Simulation summary

According to r²SCAN, ordered YSe0.2S0.8 [C2/m] has a 44 component of the elastic stiffness tensor in Voigt notation of 40.4 GPa, a 55 component of the elastic stiffness tensor in Voigt notation of 59.4 GPa, a 66 component of the elastic stiffness tensor in Voigt notation of 87.3 GPa, a 15 component of the elastic stiffness tensor in Voigt notation of -12.6 GPa, a 25 component of the elastic stiffness tensor in Voigt notation of -29.7 GPa and a 35 component of the elastic stiffness tensor in Voigt notation of 42.7 GPa.

At the r2SCAN+rVV10 level, B2 PrMg(100) on top of cubic TiNiSn(100) (remark: this method failed a lab check: work of separation) shows a work of separation per unit area of 2.49 J m⁻².

According to r2SCAN+U, FeSeO4F [C2/c] (at 300 K) has a lattice thermal conductivity of 3.8 W/m-K, an isotopically pure lattice thermal conductivity of 3.8 W/m-K, a lattice thermal conductivity including grain-boundary scattering (100 nm grains) of 3.1 W/m-K, a lattice thermal diffusivity of 1.6 mm²/s, a volumetric heat capacity at constant volume of 2.39 MJ/(m³ K) and an anharmonic linewidth/frequency (heat-capacity-weighted, %) of 2.8.

At the r²SCAN level, AgLa3C [C2/m] shows a 11 component of the elastic stiffness tensor in Voigt notation of 51.0 GPa, a 12 component of the elastic stiffness tensor in Voigt notation of 31.7 GPa, a 13 component of the elastic stiffness tensor in Voigt notation of 31.8 GPa, a 22 component of the elastic stiffness tensor in Voigt notation of 61.8 GPa, a 23 component of the elastic stiffness tensor in Voigt notation of 29.1 GPa and a 33 component of the elastic stiffness tensor in Voigt notation of 76.1 GPa.

According to r²SCAN, Sn4TiGe3O12 [R-3] has a calculated band-gap energy of 1.79 eV.

According to HSE, Mn2BeMgTe4 [Cm] (+4.5% uniaxial strain along [010], other dimensions held) has a directionally averaged hole effective mass (harmonic mean) of 0.535 m_e and a highest spin moment of any atom of 4.531 Bohr magnetons.

According to r2SCAN+rVV10, Sc3Se5 [P-1] has a mass per unit volume of 4.48 g/cm³, an energy above the convex hull of competing phases of 40 meV per atom and a cohesive energy of 5.08 eV per atom.

According to r2SCAN with HSE06 band edges, a Si interstitial in wollastonite (CaSiO3) [P-1] has a no. of unpaired electrons for defect charge +4 of 0.00, a no. of unpaired electrons for defect charge +2 of 0.00, a no. of unpaired electrons for defect charge +1 of 1, a no. of unpaired electrons for defect charge 0 of 0.00, a no. of unpaired electrons for defect charge -1 of 1 and a no. of unpaired electrons for defect charge -2 of 0.00.

At the r²SCAN level, the (101) face of RuNb2B2 [P4/mnc] (outermost layer B, subsurface Nb) shows a surface formation energy of 2.72 J m⁻².

At the r2SCAN+U level, PtNiCa2O6 [P2_1/c] shows a Ca 3d PDOS at EF (states/eV/Ca atom) of 0.052, a Ni 3d PDOS at EF (states/eV/Ni atom) of 0.22, a Pt 5d PDOS at EF (states/eV/Pt atom) of 1.21 and an O 2p PDOS at EF (states/eV/O atom) of 0.42.

At the PET-MAD-S 1.6 (machine-learned potential) level, InIr7 [Fm-3m] shows a lowest ω_opt(Γ) (< 0 if imaginary) of 79.38 cm-1.

According to HSE, a neutral O-site vacancy (4-fold site) in UNaO4 [R-3m] (24-atom cell, from the pure elements) (remark: doubtful: it includes the strain energy of another functional's geometry) has an energy of formation of -1.60 eV.

According to r2SCAN with HSE06 band edges, a Cl dopant on an O site in orthorhombic perovskite ScLaO3 (site 4c at 0.47 0.25 0.6, in the growth that favours it most) (remark: further charges may be stable) has an E_form (EF at midgap) of 0.88 eV.

At the r²SCAN level, PdBaSi4 [C2/m] shows a C_abs/V of a small sphere in water (400–700 nm) of 12 μm²/μm³ and a C_abs/V of a small sphere in water (700–1350 nm) of 3.7 μm²/μm³.

At the r²SCAN level, Zn2Au5Cu2 [C2/m] shows an average Bader volume per Cu atom of 11.2 Å3, an average Bader volume per Au atom of 19.8 Å3 and an average Bader volume per Zn atom of 10.8 Å3.

At the r2SCAN+rVV10 level, InTlCl4 [I4_1/amd] shows an energy separation ΔE to the next valence band of 0.00 eV.

At the r2SCAN + spin-orbit coupling level, AlCo2FeC [P4/mmm] shows a Co orbital magnetic moment (spin quantization axis along [1 −1 0]) of 0.019 Bohr magnetons and an orbital moment of Fe for c-axis magnetisation of 0.046 Bohr magnetons.

At the r²SCAN level, orthorhombic Mo3Y2O12 [Pbcn] (temperature: 300, carriers: electrons, doping: 19) shows an input longitudinal modulus for the AMSET calculation of 53 GPa.

At the r2SCAN+U level, MnTiO4 [Cccm] shows a calculated smallest valence-to-conduction band separation at the same k-point of 2.23 eV.

At the r²SCAN level, AlGa4In2 [Cmmm] shows an optical dielectric constant (real part, 633 nm) of -55 and an ε2 at 633 nm of 17.

According to r²SCAN, Ta4Sr2Pb3Ba3O18 [P-6] has a V/N of 16.3 Å³/atom.

At the r2SCAN+rVV10 level, the (01-18) surface of MgCdSe2 [R3m] (ending in MgCdSe2 over MgCdSe2, from the bulk band edges) shows a CBM depth below vacuum of 4.30 eV.

At the r2SCAN+rVV10 level, TiCrTe4 [C2/m] shows a total DOS at the Fermi energy calculated with SOC of 0.34 per eV per atom.

At the r²SCAN level, Mn2RaP2 [I4/mmm] shows a phosphorus electric field gradient (Vzz) of -0.80 ×10²¹ V/m² and a P quadrupolar asymmetry parameter ηQ of 0.00.